Calculated properties

Q: What does DFT-PBEsol give for TiCa$_2$GeO$_6$ (I4/m, no. 87)?
A: The cell volume is 214.4 Å³, the number of formula units Z is 2 and the volume per atom is 10.72 Å³.

Task: estimate the vdW-DF result for rutile TiO$_2$.
Answer: cell volume 65.66 Å³, number of atoms in the cell 6 and volume per atom 10.94 Å³

Task: estimate the PET-OMat-S (machine-learned potential) result for Cd$_9$Al$_3$Mn$_2$ (C2, no. 5).
Answer: cell volume 550.3 Å³, number of formula units Z 2 and volume per atom 19.65 Å³

Q: What does SOGGA11 give for zinc blende AlSb?
A: The cell volume (Z = 4) is 235.4 Å³.

Task: estimate the DFT-r2SCAN result for Co3PtN (P3m1).
Answer: cell volume (5 atoms) 54.30 Å³ and volume per atom 10.86 Å³

Q: What does rVV10 give for Te$_2$Se (P6$_3$mc, no. 186)?
A: The cell volume is 188.3 Å³ and the number of atoms in the cell is 6.

Task: estimate the MACE-MPA-0 (machine-learned potential) result for AlSe (Fm$\bar{3}$m, no. 225).
Answer: cell volume 162.4 Å³ and number of formula units Z 4